{"compound": "Hf2CoRhSb2", "space_group": "Pm", "method": "r²SCAN shifted to the HSE06 gap", "long-wavelength refractive index": 3.89, "optical permittivity ε_opt": 15.1, "real refractive index (589 nm)": 5.13, "birefringence Δn at long wavelengths": 0.015, "589 nm birefringence": 0.103, "photon energy hν at the 1 per micron onset of direct absorption [eV]": 2.00}
{"compound": "CoGa2IO8", "space_group": "Cmmm", "method": "r²SCAN shifted to the HSE06 gap", "long-wavelength refractive index": 2.18, "optical permittivity ε_opt": 4.74, "real refractive index (589 nm)": 2.27, "birefringence Δn at long wavelengths": 0.238, "589 nm birefringence": 0.257, "photon energy hν at the 1 per micron onset of direct absorption [eV]": 2.75}
{"compound": "orthorhombic Cl2LiRb", "space_group": "Cmcm, #63", "method": "r²SCAN+rVV10 shifted to the HSE06 gap", "long-wavelength refractive index": 1.59, "optical permittivity ε_opt": 2.52, "real refractive index (589 nm)": 1.60, "birefringence Δn at long wavelengths": 0.009, "589 nm birefringence": 0.009, "ν_d": 53}
{"compound": "tetragonal Cl7Cs2KPb2", "space_group": "I4/mmm, #139", "method": "r²SCAN+rVV10 shifted to the HSE06 gap", "long-wavelength refractive index": 1.83, "optical permittivity ε_opt": 3.34, "real refractive index (589 nm)": 1.90, "birefringence Δn at long wavelengths": 0.018, "589 nm birefringence": 0.037, "ν_d": 14}
{"compound": "monoclinic antimony(III) oxide fluoride (SbOF)", "space_group": "P2_1/m, #11", "method": "r²SCAN+rVV10 shifted to the HSE06 gap", "long-wavelength refractive index": 1.93, "optical permittivity ε_opt": 3.74, "real refractive index (589 nm)": 1.99, "birefringence Δn at long wavelengths": 0.233, "589 nm birefringence": 0.261, "ν_d": 24}
{"compound": "triclinic C10H11N3OS", "space_group": "P-1, #2", "method": "r²SCAN+rVV10 shifted to the HSE06 gap", "long-wavelength refractive index": 1.79, "optical permittivity ε_opt": 3.20, "real refractive index (589 nm)": 1.84, "birefringence Δn at long wavelengths": 0.438, "589 nm birefringence": 0.502, "ν_d": 20}
{"compound": "monoclinic C10H11NO8Zn", "space_group": "P2_1, #4", "method": "r²SCAN+rVV10 shifted to the HSE06 gap", "long-wavelength refractive index": 1.77, "optical permittivity ε_opt": 3.13, "real refractive index (589 nm)": 1.82, "birefringence Δn at long wavelengths": 0.138, "589 nm birefringence": 0.164, "ν_d": 21}
{"compound": "monoclinic Br7InTl4", "space_group": "C2/m, #12", "method": "r²SCAN+rVV10 shifted to the HSE06 gap", "long-wavelength refractive index": 2.13, "optical permittivity ε_opt": 4.52, "real refractive index (589 nm)": 2.23, "birefringence Δn at long wavelengths": 0.063, "589 nm birefringence": 0.078, "photon energy hν at the 1 per micron onset of direct absorption [eV]": 3.09}
{"compound": "tetragonal niobium(IV) oxide (NbO2)", "space_group": "I4_1/a, #88", "method": "r²SCAN shifted to the HSE06 gap", "long-wavelength refractive index": 3.04, "optical permittivity ε_opt": 9.25, "real refractive index (589 nm)": 3.52, "birefringence Δn at long wavelengths": 0.276, "589 nm birefringence": 0.180, "photon energy hν at the 1 per micron onset of direct absorption [eV]": 1.60, "lab value": "NbO2 (low-temperature tetragonal, I41/a): electronic permittivity = 7.4 (along c, 298 K, IR reflectance oscillator fit)"}
{"compound": "orthorhombic ClHoO3Se", "space_group": "Pnma, #62", "method": "r²SCAN shifted to the HSE06 gap", "long-wavelength refractive index": 1.79, "optical permittivity ε_opt": 3.20, "real refractive index (589 nm)": 1.82, "birefringence Δn at long wavelengths": 0.093, "589 nm birefringence": 0.101, "ν_d": 42}
{"compound": "monoclinic Cl8ORe2", "space_group": "C2/m, #12", "method": "r²SCAN+rVV10 shifted to the HSE06 gap", "long-wavelength refractive index": 2.50, "optical permittivity ε_opt": 6.24, "birefringence Δn at long wavelengths": 0.669, "589 nm birefringence": 1.131, "photon energy hν at the 1 per micron onset of direct absorption [eV]": 1.24, "calculated blueshift of the absorption onset from the bandgap [eV]": 0.03}
{"compound": "L21 AlFe2Nb", "method": "r²SCAN shifted to the HSE06 gap", "long-wavelength refractive index": 5.03, "optical permittivity ε_opt": 25.3, "real refractive index (589 nm)": 5.58, "photon energy hν at the 1 per micron onset of direct absorption [eV]": 1.24, "calculated blueshift of the absorption onset from the bandgap [eV]": 0.06, "photon energy hν at the 10 per micron onset of direct absorption [eV]": 1.45}
{"compound": "triclinic Cl6HW", "space_group": "P-1, #2", "method": "r²SCAN+U+rVV10 shifted to the HSE06 gap", "long-wavelength refractive index": 2.22, "optical permittivity ε_opt": 4.95, "real refractive index (589 nm)": 2.52, "birefringence Δn at long wavelengths": 0.335, "589 nm birefringence": 0.622, "photon energy hν at the 1 per micron onset of direct absorption [eV]": 1.50}
{"compound": "LaMg3Bi3", "space_group": "P63/m", "method": "r²SCAN shifted to the HSE06 gap + spin-orbit coupling", "long-wavelength refractive index": 3.64, "optical permittivity ε_opt": 13.2, "real refractive index (589 nm)": 3.24, "birefringence Δn at long wavelengths": 0.361, "589 nm birefringence": 0.246, "photon energy hν at the 1 per micron onset of direct absorption [eV]": 0.69}
{"compound": "rhombohedral GaO6RhZn3", "space_group": "R3m, #160", "method": "r²SCAN shifted to the HSE06 gap", "long-wavelength refractive index": 2.10, "optical permittivity ε_opt": 4.40, "real refractive index (589 nm)": 2.18, "birefringence Δn at long wavelengths": 0.127, "589 nm birefringence": 0.151, "photon energy hν at the 1 per micron onset of direct absorption [eV]": 3.46}
{"compound": "MgGa2Te2Se2", "space_group": "C2", "method": "r²SCAN+rVV10 shifted to the HSE06 gap", "long-wavelength refractive index": 2.64, "optical permittivity ε_opt": 6.97, "real refractive index (589 nm)": 2.92, "birefringence Δn at long wavelengths": 0.049, "589 nm birefringence": 0.097, "photon energy hν at the 1 per micron onset of direct absorption [eV]": 2.61}
{"compound": "monoclinic CaF6Rb2Sr", "space_group": "P2_1/c, #14", "method": "r²SCAN shifted to the HSE06 gap", "long-wavelength refractive index": 1.43, "optical permittivity ε_opt": 2.04, "real refractive index (589 nm)": 1.44, "birefringence Δn at long wavelengths": 0.001, "589 nm birefringence": 0.001, "ν_d": 99}
{"compound": "orthorhombic BaCuLaTe3", "space_group": "Pnma, #62", "method": "r²SCAN+rVV10 shifted to the HSE06 gap", "long-wavelength refractive index": 2.78, "optical permittivity ε_opt": 7.75, "real refractive index (589 nm)": 3.19, "birefringence Δn at long wavelengths": 0.091, "589 nm birefringence": 0.161, "photon energy hν at the 1 per micron onset of direct absorption [eV]": 1.91}
{"compound": "tetragonal Li2O7Os2Sr", "space_group": "I4/mmm, #139", "method": "r²SCAN shifted to the HSE06 gap", "long-wavelength refractive index": 2.79, "optical permittivity ε_opt": 7.77, "real refractive index (589 nm)": 3.40, "birefringence Δn at long wavelengths": 0.490, "589 nm birefringence": 0.978, "photon energy hν at the 1 per micron onset of direct absorption [eV]": 2.53}
{"compound": "monoclinic O6PuTa", "space_group": "C2/m, #12", "method": "r²SCAN shifted to the HSE06 gap", "long-wavelength refractive index": 2.60, "optical permittivity ε_opt": 6.74, "real refractive index (589 nm)": 2.99, "birefringence Δn at long wavelengths": 0.038, "589 nm birefringence": 0.081, "photon energy hν at the 1 per micron onset of direct absorption [eV]": 2.46}
{"compound": "monoclinic Br5LiRbSc", "space_group": "C2/c, #15", "method": "r²SCAN+rVV10 shifted to the HSE06 gap", "long-wavelength refractive index": 1.80, "optical permittivity ε_opt": 3.25, "real refractive index (589 nm)": 1.85, "birefringence Δn at long wavelengths": 0.013, "589 nm birefringence": 0.014, "ν_d": 22}
{"compound": "cubic Ba2O6OsPr", "space_group": "Fm-3m, #225", "method": "r²SCAN shifted to the HSE06 gap", "remark": "4f levels left out", "long-wavelength refractive index": 2.21, "optical permittivity ε_opt": 4.89, "real refractive index (589 nm)": 2.37, "photon energy hν at the 1 per micron onset of direct absorption [eV]": 2.79, "calculated blueshift of the absorption onset from the bandgap [eV]": 0.91, "photon energy hν at the 10 per micron onset of direct absorption [eV]": 2.88}
{"compound": "trigonal Ba3Hf2O9Pb", "space_group": "P-3m1, #164", "method": "r²SCAN shifted to the HSE06 gap", "long-wavelength refractive index": 2.05, "optical permittivity ε_opt": 4.18, "real refractive index (589 nm)": 2.09, "birefringence Δn at long wavelengths": 0.001, "589 nm birefringence": 0.002, "ν_d": 33}
{"compound": "PdRuF6", "space_group": "P-31c", "method": "r²SCAN shifted to the HSE06 gap", "long-wavelength refractive index": 2.05, "optical permittivity ε_opt": 4.19, "real refractive index (589 nm)": 2.34, "birefringence Δn at long wavelengths": 0.190, "589 nm birefringence": 0.420, "photon energy hν at the 1 per micron onset of direct absorption [eV]": 2.36}
{"compound": "CsPb2TiCl8", "space_group": "P-1", "method": "r²SCAN+U+rVV10 shifted to the HSE06 gap", "long-wavelength refractive index": 1.91, "optical permittivity ε_opt": 3.66, "real refractive index (589 nm)": 1.96, "birefringence Δn at long wavelengths": 0.060, "589 nm birefringence": 0.067, "photon energy hν at the 1 per micron onset of direct absorption [eV]": 4.09}
{"compound": "orthorhombic calcium pyroselenite (CaSe2O5)", "space_group": "Pbca, #61", "method": "r²SCAN shifted to the HSE06 gap", "long-wavelength refractive index": 1.85, "optical permittivity ε_opt": 3.41, "real refractive index (589 nm)": 1.88, "birefringence Δn at long wavelengths": 0.122, "589 nm birefringence": 0.134, "ν_d": 34}
{"compound": "monoclinic Se4SnTe", "space_group": "C2/m, #12", "method": "r²SCAN+rVV10 shifted to the HSE06 gap", "long-wavelength refractive index": 3.90, "optical permittivity ε_opt": 15.2, "real refractive index (589 nm)": 4.04, "birefringence Δn at long wavelengths": 0.437, "589 nm birefringence": 0.193, "photon energy hν at the 1 per micron onset of direct absorption [eV]": 1.34}
{"compound": "AgTiMoO6", "space_group": "P1", "method": "r²SCAN shifted to the HSE06 gap", "long-wavelength refractive index": 2.81, "optical permittivity ε_opt": 7.91, "birefringence Δn at long wavelengths": 0.776, "589 nm birefringence": 0.548, "photon energy hν at the 1 per micron onset of direct absorption [eV]": 1.88, "calculated blueshift of the absorption onset from the bandgap [eV]": 0.11}
{"compound": "Sc3SBr4Cl3", "space_group": "P3m1", "method": "r²SCAN+rVV10 shifted to the HSE06 gap", "long-wavelength refractive index": 2.01, "optical permittivity ε_opt": 4.05, "real refractive index (589 nm)": 2.09, "birefringence Δn at long wavelengths": 0.091, "589 nm birefringence": 0.109, "ν_d": 19}
{"compound": "orthorhombic BaLiLuO3", "space_group": "Cmcm, #63", "method": "r²SCAN shifted to the HSE06 gap", "long-wavelength refractive index": 1.91, "optical permittivity ε_opt": 3.64, "real refractive index (589 nm)": 1.94, "birefringence Δn at long wavelengths": 0.040, "589 nm birefringence": 0.044, "ν_d": 44}
{"compound": "monoclinic CeRb2S6Sc2", "space_group": "C2/m, #12", "method": "r²SCAN+rVV10 shifted to the HSE06 gap", "long-wavelength refractive index": 2.24, "optical permittivity ε_opt": 5.00, "real refractive index (589 nm)": 2.40, "birefringence Δn at long wavelengths": 0.223, "589 nm birefringence": 0.324, "photon energy hν at the 1 per micron onset of direct absorption [eV]": 2.81}
{"compound": "monoclinic O12P4Sb", "space_group": "C2/c, #15", "method": "r²SCAN shifted to the HSE06 gap", "long-wavelength refractive index": 1.85, "optical permittivity ε_opt": 3.41, "real refractive index (589 nm)": 1.82, "birefringence Δn at long wavelengths": 0.056, "589 nm birefringence": 0.078, "photon energy hν at the 1 per micron onset of direct absorption [eV]": 1.26}